Within r²SCANh, Ba2TeF2 (space group I4/mmm) is found to have a unit cell volume (Z = 2) of 268.5 Å³.

Ba2LaPt3Sn3 (space group R32) was studied in PBEsol, where its cell volume (hexagonal axes, Z = 3) equals 723.6 Å³.

Within MACE-MPA-0 (machine-learned potential), SnGeO4 (space group Immm) is found to have a unit-cell volume of 535.4 Å³ and a number of atoms in the cell of 48.

Within rev-vdW-DF2, WReSSe3 (space group Pmn2_1) is found to have a unit cell volume (12 atoms) of 239.7 Å³.